First-principles data

compound & symmetry & functional & result \\
\hline
C$_{8}$N$_{4}$H$_{24}$BrCl & P2$_{1}$ & PBEsol & unit-cell volume 669.4 Å³; number of atoms in the cell 76 \\
Ge$_{5}$HfPb$_{4}$ & I$\bar{4}$ & r²SCAN & unit cell volume (20 atoms) 623.6 Å³ \\
AlBa$_{4}$Ga$_{3}$H$_{4}$Si$_{4}$ & P3m1 & PBEsol & unit cell volume 319.9 Å³; number of formula units Z 1 \\
Mg$_{2}$Nb$_{2}$O$_{9}$V$_{2}$ & P$\bar{3}$c1 & PBE+U & unit cell volume (Z = 2) 344.7 Å³ \\
HfSnSi2O8 & I-4m2 & PBEsol & cell volume V 257.3 Å³; number of atoms in the cell 24 \\
NbO$_{4}$Ti & Cmmm & PBE & cell volume (Z = 2) 136.2 Å³ \\
PdRuSc & Imma & PBE & unit cell volume (Z = 4) 203.5 Å³; volume per atom 16.96 Å³ \\
NiSiZr$_{2}$ & Pmmn & PET-MAD-S 1.6 (machine-learned potential) & unit cell volume (8 atoms) 140.1 Å³; volume per atom 17.51 Å³ \\
Mn$_{8}$O$_{29}$Sr$_{16}$ & P1 & r2SCAN+U & unit cell volume (Z = 1) 731.9 Å³ \\
LaMoO$_{4}$ & P4/nbm & r2SCAN+U & unit cell volume 167.9 Å³; number of formula units Z 2 \\
B$_{3}$N$_{2}$P & Cmc2$_{1}$ & GFN1-xTB (tight binding) & cell volume V (24 atoms) 185.5 Å³ \\
AsBa$_{2}$SbZn & P2$_{1}$/m & r²SCAN & cell volume (10 atoms) 353.2 Å³ \\
Cd$_{2}$LuNbO$_{6}$ & R3 & r2SCANh & unit cell volume (hexagonal axes) 391.8 Å³; number of atoms in the cell 30 \\
BaLiMnO$_{3}$ & Cmcm & r2SCAN+U & unit cell volume (24 atoms) 306.2 Å³; volume per atom 12.76 Å³ \\
MnO$_{4}$Sn & P2/c & r2SCAN+U+rVV10 & volume of the conventional unit cell 124.7 Å³; number of atoms in the cell 12; volume per atom 10.39 Å³ \\
B$_{4}$NbTi & Immm & r²SCAN & volume of the unit cell (12 atoms) 106.6 Å³; volume per atom 8.880 Å³ \\
Cs2NaFeH6 & P-3m1 & r²SCAN & cell volume V (10 atoms) 185.8 Å³; volume per atom 18.58 Å³ \\
N$_{2}$NbTa & Imm2 & vdW-DF2 & unit-cell volume 92.86 Å³; number of formula units Z 2 \\
L12 TaCo3 & Pm-3m & PBEsol & unit cell volume (4 atoms) 46.25 Å³ \\
B$_{2}$O$_{6}$TlY & R$\bar{3}$ & r²SCAN & conventional cell volume (hexagonal axes, 30 atoms) 352.0 Å³ \\
Ba$_{2}$Cu$_{2}$MnO$_{2}$Se$_{2}$ & I4/mmm & r²SCAN & unit-cell volume 337.6 Å³; number of atoms in the cell 18; volume per atom 18.75 Å³ \\
YTa3Os2 & P4/mmm & r²SCAN & unit cell volume (6 atoms) 107.3 Å³ \\
CeRhGe & Pnma & r²SCAN & volume of the conventional unit cell (Z = 4) 237.1 Å³ \\
Ba$_{2}$Cl$_{6}$Mg & P$\bar{6}$2m & PBEsol & unit cell volume (9 atoms) 220.2 Å³ \\
Li$_{2}$MoO$_{6}$Te & P2$_{1}$/c & HSE06 & unit cell volume (40 atoms) 489.6 Å³ \\
Sn2Ge2SeTe3 & Cm & PET-OMat-S (machine-learned potential) & cell volume V 476.0 Å³; number of atoms in the cell 16 \\
As$_{2}$CaZr & R$\bar{3}$m & r²SCAN & cell volume (hexagonal axes) 277.1 Å³; number of atoms in the cell 12 \\
tantalum monoxide & R$\bar{3}$m & r²SCAN & unit cell volume (hexagonal axes, Z = 6) 170.8 Å³ \\
AsBBi$_{3}$Ga$_{3}$ & Cm & r²SCAN & cell volume (16 atoms) 422.9 Å³; volume per atom 26.43 Å³ \\
RuCu & P-6m2 & optB88-vdW & cell volume (Z = 1) 26.74 Å³ \\
CdSe$_{3}$TeZn$_{3}$ & Cm & MACE-MPA-0 (machine-learned potential) & volume of the unit cell 428.7 Å³; number of formula units Z 2 \\
CoPt$_{2}$Te$_{4}$ & P$\bar{3}$m1 & r2SCAN+rVV10 & unit cell volume (Z = 1) 168.3 Å³ \\